Simulation summary

Sr3TeO4Br2 [Amm2]
functional: r²SCAN shifted to the HSE06 gap
absorption threshold for vertical transitions at α = 1 μm⁻¹: 5.32 eV
computed optical absorption onset relative to Eg: 0.74 eV
absorption threshold for vertical transitions at α = 10 μm⁻¹: 5.50 eV
direct optical absorption coefficient α at λ = 589 nm: 0.00 per μm
photovoltaic efficiency limit of a 0.5 μm film from direct optical transitions: 0.0 %